Calculations on a cubic Al8 Cu3 Pd1(111) slab (Pm-3m, #221) with r2SCAN yield a workfunction of 4.3 eV.

With r2SCAN, we obtain for a monoclinic Ca5 Pt2(001) slab (C2/c, #15) (outermost layer half a plane of Ca, subsurface Ca and CaPt) a workfunction of 2.8 eV.